r²SCAN run on fluorite-type CoSi2 (Fm-3m), -1% biaxial strain in the (001) plane finished: product of resistivity and electron mean free path in the ab plane = 9.442 10⁻¹⁶ Ω m², c-axis resistivity scaling figure of merit (ρ0λ) = 9.036 10⁻¹⁶ Ω m², E(ε) − E(0) = 1.738 meV per atom, average of the two in-plane principal stresses (tension taken as positive) = -2.317 GPa